{"compound": "BiGaIr2S6", "space_group": "P21/m", "method": "r2SCAN shifted to the HSE06 gap", "refractive index at long wavelengths": 3.20, "electronic permittivity": 10.3, "refractive index at 589 nm": 3.84, "birefringence at long wavelengths": 0.303, "birefringence at 589 nm": 0.492, "onset of direct absorption at 1 per μm [eV]": 2.00}
{"compound": "C16H16O3", "space_group": "No. 2", "method": "r2SCAN+rVV10", "electron density of states mass [m_e]": 12, "effective density of conduction states at 300 K [per cm³]": 1e+21, "distance to the next conduction band [eV]": 0.00, "hole mass [m_e]": 17, "hole density of states mass [m_e]": 12, "effective density of valence states at 300 K [per cm³]": 1e+21}
{"compound": "Sc2OSe2", "space_group": "No. 12", "method": "HSE06+SOC", "undoped Seebeck coefficient with scattering by density of states (900 K) [μV/K]": 345}
{"compound": "Ti14W4B4C17", "space_group": "No. 166", "method": "r2SCAN, harmonic", "lowest optical phonon at Γ (negative if imaginary) by r2SCAN [cm⁻¹]": 11, "highest phonon at Γ without the LO shift by r2SCAN [cm⁻¹]": 845, "lowest phonon among the waves that double the cell (negative if imaginary) by r2SCAN [cm⁻¹]": -11, "top of the phonon spectrum by r2SCAN [cm⁻¹]": 860}
{"compound": "arsenopyrite-type FeAsTe", "method": "GLLB-SC", "computed smallest direct gap [eV]": 1.329}
{"compound": "MnTiO3", "space_group": "No. 161", "method": "GW (G₀W₀@r2SCAN)", "computed least direct gap [eV]": 3.10, "computed band gap with spin-orbit coupling [eV]": 3.07, "quasiparticle weight at valence top": 0.69, "quasiparticle weight at conduction bottom": 0.70}
{"compound": "CsAcSeTe", "space_group": "No. 160", "system": "uniaxial strain ∥ [0001]: -2.4%", "method": "DFT-HSE06", "mean transverse strain [%]": 0.627}
{"compound": "La2Fe2Si2N", "space_group": "No. 12", "method": "DFT-r2SCAN", "field gradient Vzz (Si) [×10²¹ V/m²]": 3.18, "field gradient's asymmetry (Si)": 0.48, "field gradient Vzz (N) [×10²¹ V/m²]": -1.13, "field gradient's asymmetry (N)": 0.43, "quadrupole coupling size (N) [MHz]": 0.560, "highest NQR line (N) [MHz]": 0.480}
{"compound": "BaO3", "space_group": "No. 41", "method": "full matrix elements in PBEsol, on HSE06's bands", "electron mobility from full matrix elements [cm²/(V s)]": 7}
{"compound": "La2WO6", "space_group": "No. 142", "method": "DFT-HSE06", "computed least direct gap [eV]": 4.92, "computed band gap with spin-orbit coupling [eV]": 4.77, "density [g/cm³]": 6.85, "energy above competing phases [meV/atom]": 25}
{"compound": "Mg2P2Se6", "space_group": "No. 12", "system": "(001) surface", "method": "r2SCAN+rVV10", "surface ionization energy [eV]": 6.24}
{"compound": "ZrV2Pd8", "space_group": "C2/m", "method": "DFT-r2SCAN", "largest spin moment within a sphere [μB]": 1.81}